Computed values

Within DFT (r2SCAN), CsGd(SO₄)₂ (cesium gadolinium sulfate) (space group No. 147) is found to have a T_CW of -0.33 K.